Calculated properties

compound & space group & method & remark & result \\
\hline
Hf2SnSiO8 & I-4m2, No. 119 & SevenNet-l3i5 (machine-learned potential) & - & unit cell volume 292.6 Å³; number of formula units Z 2 \\
CdZnSeTe & R3m, No. 160 & PBE & - & cell volume (hexagonal axes) 355.6 Å³; number of formula units Z 3; volume per atom 29.63 Å³ \\
ScCu2O4 & I41/a & r2SCAN & - & unit cell volume (Z = 4) 275.8 Å³ \\
Zn2PCl & I-42d, No. 122 & r²SCAN+rVV10 & - & unit-cell volume (Z = 4) 344.0 Å³ \\
SrRhCoSnSi & Imm2 & TM & - & unit cell volume 189.0 Å³; number of atoms in the cell 10 \\
CaTl2Pb & P4mm & r2SCAN & - & cell volume V (12 atoms) 343.7 Å³ \\
CoVO4 & Cmcm, No. 63 & r2SCAN & - & unit cell volume (Z = 4) 253.9 Å³; volume per atom 10.58 Å³ \\
Pb3SnSeTe3 & P4/mmm & HSE06 & - & cell volume V (8 atoms) 261.8 Å³ \\
CaAlGeH & P3m1, No. 156 & HSE06 & - & unit cell volume (Z = 1) 71.12 Å³; volume per atom 17.78 Å³ \\
NaBiO2 & P21/m, No. 11 & PBE & doubtful & unit cell volume 153.2 Å³; number of formula units Z 2 \\
HfNbTe4 & C2/m, No. 12 & r²SCAN+rVV10 & - & conventional cell volume (12 atoms) 344.9 Å³ \\
Ru2Ir2Si3P & P21/c, No. 14 & r2SCAN & - & unit cell volume 435.5 Å³; number of formula units Z 4 \\